r²SCAN predicts that Pd8GeSb2 (No. 12) has an orbital-resolved DOS at E_F for Pd 4d (eV⁻¹ per Pd atom) of 0.25, an orbital-resolved DOS at E_F for Ge 4s (eV⁻¹ per Ge atom) of 0.072, an orbital-resolved DOS at E_F for Ge 4p (eV⁻¹ per Ge atom) of 0.36, an orbital-resolved DOS at E_F for Sb 5s (eV⁻¹ per Sb atom) of 0.059 and an orbital-resolved DOS at E_F for Sb 5p (eV⁻¹ per Sb atom) of 0.46.

PBEsol+DMFT gives WC-type RuB a max. long-lived d moment (PM state) of 0.072 μB, a max. d-shell μ_inst of 1.508 μB and a ratio of the quasiparticle effective mass to the band mass of 1.133.

r²SCAN predicts that Zn2AgMg4Sr (No. 166) has an imaginary dielectric function ε_2 (interband only) at 0.5 eV of 75, an imaginary dielectric function ε_2 (interband only) at 0.75 eV of 55, an imaginary dielectric function ε_2 (interband only) at 1 eV of 43, an imaginary dielectric function ε_2 (interband only) at 1.25 eV of 30, an imaginary dielectric function ε_2 (interband only) at 1.5 eV of 28 and an imaginary dielectric function ε_2 (interband only) at 2 eV of 18.

r²SCAN gives Pd4TiHf2As4 (No. 6) an average volume per atom of 17.6 A^3/atom.

r²SCAN predicts that Ca7Rh2Au2 (Imm2) has a Rh-site V_zz of -3.45 ×10²¹ V/m² and a rhodium electric field gradient (EFG) asymmetry parameter of 0.58.

r²SCAN+rVV10 with HSE06 band edges gives W(110) on Sc2Si2O7(111) (thortveitite structure) an electron Schottky barrier of 2.09 eV.

r²SCAN+rVV10 with HSE06 band edges predicts that a Se atom occupying a Br lattice site (Se_{Br}) in Ta3SBr7 (No. 8) (4b site (0.18, 0.25, 0.27), under growth conditions most favorable to the defect) has a defect formation energy at mid-gap of 0.35 eV.

r²SCAN predicts that InCuBaP2 (No. 12) has a valence-band separation E_v1 − E_v2 of 0.24 eV.

r²SCAN+U gives a (100)-oriented surface of MoCrGa2O6 (No. 15) (Ga-terminated, with O beneath) a site-projected magnetic moment of the outermost Mo atoms of 1.64 μB and a site-projected magnetic moment of the outermost Cr atoms of 2.37 μB.

r²SCAN and r²SCAN+rVV10 predicts that CdAg2SiSe4 (No. 121) (remark: signs depend on the cell's orientation) has a purely electronic Pockels coefficient r63 of 1.62 pm/V and a purely electronic Pockels coefficient r41 of 1.59 pm/V.

r²SCAN+rVV10 gives Cmcm Hf3AlN(010) on I41md NbAs(001) a shortest nearest-neighbor distance across the interface of 2.87 Å.

r²SCAN gives RuCoMn2 (No. 44) a shear modulus of 71.4 GPa, a modulus of elasticity in tension of 186 GPa, a Poisson's ratio of 0.30, a crystal density of 8.62 g cm⁻³, a bulk modulus of elasticity of 156 GPa and an elastic anisotropy (universal index) of 3.2.

r²SCAN predicts that the (110) surface of Hf4MnFe3 (P4/mmm) (11.0 Å film) (remark: doubtful) has an E_surf of 2.02 J m⁻².

r²SCAN+SOC gives AgAs2 (P21/c) (remark: The undoped crystal's own electrons and holes change the coefficient by 10 μV/K or more up to 10¹⁸ per cm³ at 600 K and up to 10¹⁹ at 900 K, and the second set's often at heavier doping and lower temperature too. Those values, of which some even have their sign reversed, hang on the gap, and on giving electrons and holes the same relaxation time. r2SCAN usually makes a gap too narrow. HSE06 gives these bands a gap of 0.95 eV) an intrinsic S at T = 300 K along the principal axis with the smallest σ of -811 μV K⁻¹, an intrinsic S at T = 600 K along the principal axis with the smallest σ of -317 μV K⁻¹ and an intrinsic S at T = 900 K along the principal axis with the smallest σ of -170 μV K⁻¹.

PET-MAD-S 1.6 (machine-learned potential) gives Pb4SSeTe2 (No. 12) a lowest optical phonon frequency at Γ (imaginary shown as negative) of 32.80 1/cm.

r²SCAN gives IrFe (No. 12) a Fe-projected spin moment magnitude from a calculation with spin-orbit coupling of 3.11 μB.